DFT results

r2SCAN gives Ca3HfRh4 (P4/mmm) a mean imaginary part of the interband dielectric function from 800 to 2500 nm of 38. r²SCAN+rVV10 gives Ag2CdGeTe4 (I-4) a maximum phonon wavenumber of 222 cm⁻¹, a highest long-wavelength LO phonon frequency ωLO of 221 cm⁻¹, an average phonon frequency of 108 cm⁻¹, a Debye temperature from the mean phonon frequency of 206 K, a maximum phonon gap of 47 cm⁻¹ and a zero-point vibrational energy (ZPVE) of 20.0 meV/atom. r²SCAN+rVV10 with HSE06 band edges gives SrBi2Ta2O9(100) on Ag2ZnSnS4(001) a VBO (SrBi2Ta2O9 − Ag2ZnSnS4) of -2.63 eV and a CBO (SrBi2Ta2O9 − Ag2ZnSnS4) of -0.22 eV. r2SCAN predicts that Fr4Be3O5 (C2/c) has an E_above_hull of 18 meV/atom, a calculated density of 6.96 g cm⁻³ and a ΔHf (incl. SOC) of -2.053 eV atom⁻¹.